Calculated properties

compound; symmetry; case; method; remark; result; expt.
CaMgBi3; Pbcm; -; r2SCAN+rVV10; -; ρλ figure of merit along the worst transport axis 58.1 ×10⁻¹⁶ Ω m²; -
Hg2MoO3(SeO3); Pbcm; -; r2SCAN; -; "electron mass parallel to the a-axis 0.49 m₀; me*[001] 1.6 m₀; electron effective mass me* along the b direction 3.4 m₀"; -
PtAu3Ga2; Cmc21; -; r2SCAN; -; calculated electronic band gap 0.00 eV; -
MgNi2Ga(110); P4/mmm; film 4.1 angstroms in thickness; LDA; -; calculated electronic band gap 0.00 eV; -
Cs3Cu3P2; R-3m; -; r2SCAN+rVV10 shifted to the HSE06 gap; -; "static refractive index n(0) 2.55; clamped-ion dielectric permittivity ε(∞) 6.49; refractive index n (λ = 589 nm) 3.05; long-wavelength Δn 0.119; birefringence at 589 nm 0.218; photon energy hν at the 1 per micron onset of direct absorption 2.08 eV"; -
Ti3Rh2Zn; P4/mmm; -; r2SCAN; -; electronic DOS at the Fermi energy 0.94 per eV per atom; -
interfacial germanium impurity on silicon lattice sites, Ti5Si3(10-11) on Si(001); -; at a coverage of 1.69 × 10¹⁴ atoms cm⁻²; HSE06; "an idealized interface; the same calculation in r2SCAN failed its lab check"; "electron SBH 0.17 eV; hole barrier height 0.98 eV"; -
Y3ONSe2; C2/m; -; r2SCAN; -; "one-dimensional rms displacement of Y atoms at 298 K 0.073 Å; one-dimensional rms displacement of O atoms at 298 K 0.079 Å; one-dimensional rms displacement of N atoms at 298 K 0.079 Å; one-dimensional rms displacement of Se atoms at 298 K 0.090 Å"; -
RbKMn2Br6; C2/c; -; r2SCAN+U+rVV10; -; magnetic moment 0.00 μ_B/atom; -
Sr2CuAg3Sn4; P-4m2; -; r2SCAN; -; "plasma frequency ωp 5.26 eV; root-mean-square Fermi velocity 8.18 ×10⁵ m/s; interconnect figure of merit ρλ 14.9 ×10⁻¹⁶ Ω m²; ħω_p,min 4.44 eV; Drude plasma energy (maximum over directions) 5.62 eV; best-axis ρλ 13.0 ×10⁻¹⁶ Ω m²"; -
Ag2PbGeF8; P2/m; -; r2SCAN shifted to the HSE06 gap; -; "refractive index at 589 nm at 26° to the c axis 1.65; real part of the refractive index for E ∥ b at 589 nm 1.66; principal refractive index at 589 nm (34° from a) 1.69"; -
Rb2SnBr2F2; Pnma; -; r2SCAN+rVV10; -; mean atomic volume 28.2 Å3/atom; -
DyRhIn5; P4/mmm; -; r2SCAN; -; B0 80 GPa; -
C26H28Cl2CuN4Se4; P-1; -; r2SCAN+rVV10 shifted to the HSE06 gap; -; "static refractive index n(0) 1.82; clamped-ion dielectric permittivity ε(∞) 3.32; refractive index n (λ = 589 nm) 1.87; long-wavelength Δn 0.185; birefringence at 589 nm 0.204; Abbe no. 23"; -
K2ThSeS2; C2/m; Nb atom occupying a Th lattice site; r2SCAN+rVV10 with HSE06 band edges; -; "number of unpaired electrons in the +2 charge state 1; number of unpaired electrons in the +1 charge state 0.00; number of unpaired electrons in the 0 charge state 1; number of unpaired electrons in the -1 charge state 2; number of unpaired electrons in the -2 charge state 3"; -
AgIn3P2Se2; P-4m2; electrons; HSE06 + SOC; -; "thermoelectric power at 900 K and a carrier density of 1e+18 cm⁻³ -343 μV K⁻¹; thermoelectric power at 900 K and a carrier density of 1e+19 cm⁻³ -166 μV K⁻¹"; -
trigonal Se; P3121; -; r2SCAN+D3(BJ); -; "min. optical phonon freq. at Γ (imag. as negative) 106.6 cm^-1; average lattice thermal conductivity at 300 K 2.081 W/m·K; lattice thermal conductivity parallel to c (300 K) 4.573 W/m·K; lattice thermal conductivity (κxx + κyy + κzz)/3 at 300 K with one isotope per element 2.120 W/m·K"; thermal conductivity = 2 W/(m K) (298 K), thermal conductivity = 4.52 W/(m K) (A8, along c)
CuCrO2(1-102) (R-3m)/InP(100) (F-43m) heterostructure; -; -; r2SCAN+rVV10 with HSE06 band edges; -; "valence-band offset (CuCrO2 minus InP) -0.779 eV; conduction-band offset (CuCrO2 minus InP) 1.10 eV"; -
Na3VOS3; Cmc21; electrons; HSE06 + SOC; -; "thermoelectric power at 900 K and a carrier density of 1e+18 cm⁻³ -786 μV K⁻¹; thermoelectric power at 900 K and a carrier density of 1e+19 cm⁻³ -587 μV K⁻¹; thermoelectric power at 900 K and a carrier density of 1e+20 cm⁻³ -389 μV K⁻¹; thermoelectric power at 900 K and a carrier density of 1e+21 cm⁻³ -191 μV K⁻¹"; -
Ca2VAsO7; Cm; uniaxially strained by +1% along [100]; r2SCAN; -; "min. optical phonon freq. at Γ (imag. as negative) 108.0 cm^-1; ⟨ε∞⟩ 3.153; directionally averaged long-wavelength refractive index 1.776"; -
Ni6CuZn5; Immm; -; r2SCAN; -; "average partial charge on nickel by Bader partitioning -0.20 e; average partial charge on copper by Bader partitioning -0.02 e; average partial charge on zinc by Bader partitioning 0.24 e"; -
EuFe2P2; I4/mmm; -; r2SCAN; -; "phonon band centre 217 cm^-1; first-moment Debye temperature 415 K; widest phononic band gap 6 cm^-1; zero-point energy (ZPE) 40.3 meV/atom; specific heat cv at 298 K 0.344 kJ/(kg K)"; -
orthorhombic SrRuO3; -; +1.12% shear, axes [010] and [100]; MACE-MPA-0 (machine-learned potential); -; "E_strained − E_unstrained 0.299 meV/atom; σ_shear 0.676 GPa"; -
AgMg(110) coating on Sr-terminated SrHfO3(101) (orthorhombic perovskite type); -; -; r2SCAN+rVV10 with HSE06 band edges; -; ΦBn 2.69 eV; -